Calculated properties

Crystal	Space group	Method	Remark	Total spin moment [μB/formula unit]
SmCuSn	P63mc	r2SCAN	4f moments left out	0.00
VMoSe3Te	Imm2	HSE06+D3(BJ)	another spin order may be lower	1.03
K3Mn2Pd2F12	P1	r2SCAN+U	the magnetic order is undecided	9.00
double perovskite Cs2AgAsCl6	-	r2SCAN	-	0.00
LiBiO2	Ibam	r2SCAN+rVV10	-	0.00
CaY2SnO6	P1	PBE	-	0.00
Na8Pd4TeS7	Cm	rev-vdW-DF2	-	0.00
VPd6In	P4/mmm	r2SCAN+rVV10	other calculations of this phase find no net moment	1.14
Li2Eu2SbAs	P21/m	r2SCAN	-	14.00
Mn3O2F4	Pmn21	r2SCAN+U	-	13.00
Be3P2	P42/nmc	HSEsol	-	0.00
PbTe2	I4/mcm	r2SCAN+rVV10	-	0.00
Na2W4O13	Fmm2	r2SCAN+U	-	0.00
Nd11Ir4Tl9	Cmmm	r2SCAN	4f moments left out	0.00
WMn2GaB4	Pmmm	BEEF-vdW	another spin order may be lower	2.80
GeSbH4Cl3	R3m	r2SCAN+D4	-	0.00